{"formula": "LiCu₃Tc₂O₆", "sg": "P1̄, No. 2", "xc": "r²SCAN+rVV10", "volume of the conventional unit cell [Å³]": 129.6, "number of atoms in the cell": 12}
{"formula": "BSCl", "sg": "P21/m", "xc": "vdW-DF3-opt1", "volume of the conventional unit cell [Å³]": 109.3, "number of formula units Z": 2}
{"formula": "Mg₂CdZnO₄", "sg": "Pmm2, No. 25", "xc": "DFT (PBEsol)", "volume of the conventional unit cell (8 atoms) [Å³]": 83.54}
{"formula": "Cu₂In₂B", "sg": "Immm, No. 71", "xc": "HSE06 hybrid DFT", "volume of the conventional unit cell [Å³]": 155.5, "number of atoms in the cell": 10}